We ran r2SCAN+rVV10 on Y2S3 [R-3m] and found that its exfoliation energy is 15.4 meV/Å².